## Cd2 Fe2 S10 Zn5 [Pma2]
r2SCAN+rVV10 results
largest atomic moment: 3.44 μB
magnetisation: 0.00 T
lead of parallel spins over the best other order: -442 meV per magnetic atom

## O5 Ru1 Zn3 [Pnma]
DFT-r2SCAN results
largest atomic moment: 1.04 μB
magnetisation: 0.00 T
lead of parallel spins over the best other order: -110 meV per magnetic atom

## Ni1 O6 Te1 Ti1 [P-31c]
r2SCAN+U results
largest atomic moment: 1.76 μB
magnetisation: 0.00 T
lead of parallel spins over the best other order: -4 meV per magnetic atom

## Cu6 O8 Pt1 [C2/m]
DFT-HSE06 results
largest atomic moment: 0.71 μB
magnetisation: 0.00 T